DFT results

PBEsol run on MgZrFe4 in F-43m finished: volume of the unit cell (24 atoms) = 316.2 Å³
rev-vdW-DF2 run on orthorhombic Hf3Zr3Ta2N2 in Fmmm, No. 69 finished: volume of the unit cell = 706.5 Å³, number of formula units Z = 4